Computed values

r²SCAN+U predicts that monoclinic WO$_{2}$ has a volume of the conventional unit cell of 137.0 Å³ and a number of atoms in the cell of 12.
r2SCAN gives YRhWO$_{6}$ [Pna2$_{1}$, No. 33] a volume of the conventional unit cell of 422.3 Å³, a number of formula units Z of 4 and a volume per atom of 11.73 Å³.